Simulation summary

## amorphous Al0.5Ta0.5Ox
r²SCAN+rVV10 results
remark: a learned potential made the glass; this method failed its lab check; its conductivities tend to be low
Allen-Feldman thermal conductivity (600 K): 0.924 W/(m K)

## amorphous HfAlZrOx (Hf:Al:Zr = 76:12:12)
r²SCAN+rVV10 results
remark: a learned potential made the glass; this method failed its lab check; its conductivities tend to be low
Allen-Feldman thermal conductivity (100 K): 0.412 W/(m K)
Allen-Feldman thermal conductivity (150 K): 0.582 W/(m K)
Allen-Feldman thermal conductivity (200 K): 0.713 W/(m K)
Allen-Feldman thermal conductivity (250 K): 0.809 W/(m K)
Allen-Feldman thermal conductivity (400 K): 0.966 W/(m K)
Allen-Feldman thermal conductivity (500 K): 1.02 W/(m K)

## amorphous Ga–Ge–Se (28 at.% Ga, 28 at.% Ge and 44 at.% Se)
r²SCAN+rVV10 results
remark: a learned potential made the glass; this method failed its lab check; its conductivities tend to be low
Allen-Feldman thermal conductivity (100 K): 0.214 W/(m K)
Allen-Feldman thermal conductivity (150 K): 0.236 W/(m K)
Allen-Feldman thermal conductivity (200 K): 0.245 W/(m K)
Allen-Feldman thermal conductivity (250 K): 0.250 W/(m K)
Allen-Feldman thermal conductivity (400 K): 0.255 W/(m K)
Allen-Feldman thermal conductivity (500 K): 0.257 W/(m K)

## amorphous Al-Si-O-N (cation ratio Al:Si = 56:44, N/(N+O) = 0.5)
r²SCAN+rVV10 results
remark: a learned potential made the glass; this method failed its lab check; its conductivities tend to be low
Allen-Feldman thermal conductivity (100 K): 0.519 W/(m K)
Allen-Feldman thermal conductivity (150 K): 0.827 W/(m K)
Allen-Feldman thermal conductivity (200 K): 1.06 W/(m K)
Allen-Feldman thermal conductivity (250 K): 1.24 W/(m K)
Allen-Feldman thermal conductivity (400 K): 1.53 W/(m K)
Allen-Feldman thermal conductivity (500 K): 1.63 W/(m K)

## amorphous Sn0.52Zn0.35W0.13Ox
r²SCAN+rVV10 results
remark: a learned potential made the glass; this method failed its lab check; its conductivities tend to be low
Allen-Feldman thermal conductivity (600 K): 0.883 W/(m K)

## amorphous Si0.661N0.339:H (38 at.% H, density 2.170 g/cm³)
r²SCAN+rVV10 results
remark: a learned potential made the glass; this method failed its lab check; its conductivities tend to be low
Allen-Feldman thermal conductivity (100 K): 0.325 W/(m K)
Allen-Feldman thermal conductivity (150 K): 0.447 W/(m K)
Allen-Feldman thermal conductivity (200 K): 0.531 W/(m K)
Allen-Feldman thermal conductivity (250 K): 0.593 W/(m K)
Allen-Feldman thermal conductivity (400 K): 0.701 W/(m K)
Allen-Feldman thermal conductivity (500 K): 0.738 W/(m K)

## amorphous Zn0.51Ga0.49Ox
r²SCAN+rVV10 results
remark: a learned potential made the glass; this method failed its lab check; its conductivities tend to be low
Allen-Feldman thermal conductivity (600 K): 0.894 W/(m K)

## amorphous In0.56Mg0.24Si0.2Ox
r²SCAN+rVV10 results
remark: a learned potential made the glass; this method failed its lab check; its conductivities tend to be low
Allen-Feldman thermal conductivity (600 K): 0.841 W/(m K)